Simulation summary

1. tetragonal Nb4HfSb4 [I4/m, No. 87]: r²SCAN states at the Fermi level per eV per atom of its element (Hf 5d) 0.44, states at the Fermi level per eV per atom of its element (Nb 4d) 0.69, states at the Fermi level per eV per atom of its element (Sb 5s) 0.014, states at the Fermi level per eV per atom of its element (Sb 5p) 0.12
2. 2H delafossite CrCuO2: r²SCAN+U energy above hull 0.0 meV/atom, density 5.62 g/cm³
3. YHf5N6 [C2/m], (131) surface: r²SCAN work function 1.9 eV
4. MnNiSi2 [Cm]: r²SCAN states at the Fermi level 0.12 per eV per atom
5. alpha-As2Te3: HSE06 + spin-orbit coupling undoped Seebeck coefficient (300 K) -256 μV/K, undoped Seebeck coefficient (600 K) -189 μV/K, undoped Seebeck coefficient (900 K) -168 μV/K
6. hexagonal Pt3Ho5 [P63/mcm, No. 193]: r²SCAN volume 23 Å³/atom
7. LaIrGa6 [P4/mmm]: r²SCAN plasma frequency 4.94 eV, rms Fermi velocity 7.21 ×10⁵ m/s, resistivity times mean free path 15.3 ×10⁻¹⁶ Ω m², lowest plasma frequency 4.24 eV, highest plasma frequency 5.25 eV, resistivity times mean free path along best axis 13.3 ×10⁻¹⁶ Ω m²
8. hollandite Ir4KO8 [C2/m, No. 12]: r²SCAN shear modulus 37.5 GPa, Young's modulus 104 GPa, Poisson ratio 0.38, density 9.56 g/cm³, hydrostatic bulk modulus 119 GPa, universal anisotropy index 14